[r²SCAN+rVV10] Cs4Hg3Br10 [I4/mmm]: states at Fermi level with spin-orbit coupling = 0.10 per eV per atom